crystal  symmetry  method  remark  magnetic moment [μB/formula unit]
MnNi intermetallic  P4/mmm  r2SCAN  -  4.8
CrFeZn2 intermetallic  P4mm  r2SCAN  -  2.69
L12 FePd3  -  PBEsol  -  4.30
MnCu2 intermetallic  I4/mmm  r2SCAN  -  3.97
nickel gallium germanide Ni3Ga2Ge  P2_12_12_1  r2SCAN  -  0.00
vanadium sulfide V5S6  P-31c  r2SCAN  -  2.00
sodium cadmium phosphide NaCd4P3  R-3m  rev-vdW-DF2  -  0.00
chromium fluoride CrF4  I4_1md  r2SCAN  -  0.00
aluminum phosphide AlP  Pbam  LAK  -  0.00
TaIr2 intermetallic  Cmcm  r2SCAN  the magnetic order is undecided  0.2
iron gallium oxide Fe19Ga9O40  C2  r²SCAN+U  -  61.00
NbPd3 intermetallic  Pmmn  r2SCAN  -  0.00
lanthanum thorium iron antimonide LaTh2FeSb6  C2  r2SCAN  -  0.00
B2 CoTi  Pm-3m  WC+SOC  -  0.75
barium tetragermanate-type BaSi4O9  P321  r2SCAN  -  0.00
SnCl2  Pnma  PBE  -  0.00
potassium gold arsenide K3Au3As2  R-3m  r²SCAN+rVV10  -  0.00
lanthanum chromium germanide LaCr2Ge2  I4/mmm  PBE  -  0.00
Co3AlNi4 intermetallic  P2/m  HSE06  another spin order may be lower  8.39
strontium iron chromium oxide SrFeCr2O8  C2/m  r²SCAN+U  -  4.00
chromium niobium nitride CrNb2N3  I4/mmm  PBE  not the ground state  2.75
B2 H6  C2/m  optB86b-vdW  -  0.00
Ta3TiMn8Al4 intermetallic  Pm-3m  r2SCAN  doubtful; another spin order may be lower  18.40
Cd1 Ga2 Ge1 O6  R3  r2SCAN  -  0.00